At the AM05 level, FeAu₃F₇ in Cmmm (remark: another spin order may be lower) shows a magnetic moment per formula unit of 4.08 μB.